Simulation summary

At the r2SCAN+rVV10 shifted to the HSE06 gap level, C₈H₇KO₂S (P2₁/c) shows an index of refraction for b-polarized light (589 nm) of 1.76, a n (λ = 589 nm, E at 27° to c) of 1.82 and a n(589 nm) at 37° from the a axis of 1.91. At the r2SCAN shifted to the HSE06 gap + spin-orbit coupling level, ZrTlFr₂OF₅ (I4mm) shows a RI at 589 nm (polarization ⊥ c) of 1.69 and a nc(589 nm) of 1.80. At the r2SCAN shifted to the HSE06 gap level, NpRh₂Na₂S₆ (C2/m) shows a n(589 nm, E ⊥ ab) of 2.64, a refractive index at 589 nm nearly normal to the ac plane of 3.20 and a n(589 nm) at 5° from the a axis of 3.22. At the r2SCAN shifted to the HSE06 gap level, potassium aluminum tungstate (P-3m1) shows a RI at 589 nm (polarization ⊥ c) of 1.80 and a nc(589 nm) of 1.85. At the r2SCAN shifted to the HSE06 gap level, ordered Rb₀.₅K₁.₅CdPb (Pm) shows a n (λ = 589 nm, E at 51° to c) of 3.38, an index of refraction for b-polarized light (589 nm) of 3.52 and a n(589 nm) at 36° from the a axis of 2.17. At the r2SCAN shifted to the HSE06 gap level, SrCuTeF (P4/nmm) shows a RI at 589 nm (polarization ⊥ c) of 2.70 and a nc(589 nm) of 2.49. At the r2SCAN shifted to the HSE06 gap level, InSc₃Na₄S₈ (R-3m) shows a RI at 589 nm (polarization ⊥ c) of 2.62 and a nc(589 nm) of 2.35. According to r2SCAN shifted to the HSE06 gap, magnesium cobalt hydride (I4mm) has a RI at 589 nm (polarization ⊥ c) of 2.50 and a nc(589 nm) of 2.99. According to r2SCAN+rVV10 shifted to the HSE06 gap, TiAcKS₄ (P2₁/m) has a n(589 nm, E ⊥ ab) of 2.30, an index of refraction for b-polarized light (589 nm) of 2.37 and an index of refraction along a at a wavelength of 589 nm of 2.45. At the r2SCAN shifted to the HSE06 gap + spin-orbit coupling level, NbUCsO₆ (P2₁/c) shows an index of refraction for b-polarized light (589 nm) of 1.84, an index of refraction at 589 nm almost perpendicular to the ab-plane of 1.86 and a n(589 nm) at 4° from the a axis of 1.91. At the r2SCAN+rVV10 shifted to the HSE06 gap level, C₃₂H₂₆CuN₈O₁₀ (P-1) shows a n (λ = 589 nm, E at 27° to c) of 1.56, a principal refractive index at 589 nm (40° from b) of 1.81 and a principal refractive index at 589 nm (50° from b) of 1.92. According to r2SCAN+rVV10 shifted to the HSE06 gap, SrPTe3 (P21/c) has a n(589 nm) at 9° from the a axis of 3.65, an index of refraction for b-polarized light (589 nm) of 3.82 and an index of refraction at 589 nm almost perpendicular to the ab-plane of 4.00. According to r2SCAN+rVV10 shifted to the HSE06 gap, SnN2S2 (C2/m) has an index of refraction at 589 nm almost perpendicular to the ab-plane of 2.17, an index of refraction for b-polarized light (589 nm) of 2.36 and a n(589 nm) at 7° from the a axis of 2.39. At the r2SCAN+rVV10 shifted to the HSE06 gap level, Cd₃TeSe₂ (Fdd2) shows an index of refraction along a at a wavelength of 589 nm of 2.78, an index of refraction for b-polarized light (589 nm) of 2.79 and a nc(589 nm) of 2.78. According to r2SCAN shifted to the HSE06 gap, ZrY₃Li₃Se₈ (R-3m) has a RI at 589 nm (polarization ⊥ c) of 2.94 and a nc(589 nm) of 2.66. At the r2SCAN+rVV10 shifted to the HSE06 gap level, C₁₅H₁₃ClN₂O (P2₁) shows an index of refraction for b-polarized light (589 nm) of 1.73, a refractive index n at 589 nm for polarisation normal to (100) of 1.84 and a nc(589 nm) of 1.96.